Q: What does r²SCAN give for Y4Au3Ga (Pmm2)?
A: The states at Fermi level with spin-orbit coupling is 0.64 per eV per atom.

Task: estimate the r2SCAN+rVV10 result for Sn3As4 (P-43m).
Answer: field gradient Vzz (Sn) 1.58 ×10²¹ V/m², field gradient's asymmetry (Sn) 0.00, field gradient Vzz (As) -4.77 ×10²¹ V/m², field gradient's asymmetry (As) 0.00, quadrupole coupling size (As) 35.9 MHz and highest NQR line (As) 17.9 MHz

Task: estimate the r2SCAN+rVV10 with HSE06 band edges result for the Ca2Ge(001)/Ag2BaSnSe4(001) heterointerface.
Answer: valence offset (film less substrate) 0.30 eV and conduction offset (film less substrate) 0.13 eV

Task: estimate the HSE result for orthorhombic ReNi2 (Cmcm).
Answer: formation energy 0.08 eV per atom

Q: What does PBEsol + SOC give for tetragonal TaW3 (P4/mmm)?
A: The resistivity at 300 K (a) is 4.6 μΩ cm and the resistivity at 300 K (c) is 4.4 μΩ cm.

Q: What does r²SCAN give for Pt2NiAl (P4/mmm)?
A: The quadrupole coupling size (Al) is 0.715 MHz and the highest NQR line (Al) is 0.215 MHz.

Task: estimate the HSE06 + SOC result for Nb2Ir2InSb (I-42d).
Answer: undoped conductivity over relaxation time (a, 600 K) 0.00041 ×10¹⁸ per Ω m s, undoped conductivity over relaxation time (a, 900 K) 0.020 ×10¹⁸ per Ω m s, undoped conductivity over relaxation time (c, 600 K) 0.00024 ×10¹⁸ per Ω m s and undoped conductivity over relaxation time (c, 900 K) 0.012 ×10¹⁸ per Ω m s

Task: estimate the r²SCAN result for La2AgGa3Al4 (P-4m2).
Answer: permittivity at 633 nm (ε1) -1.8 and permittivity at 633 nm (ε2) 29